First-principles data

According to QSGW, bismuth disulfide (BiS2) [C2/m] has a least direct gap by QSGW of 2.14 eV.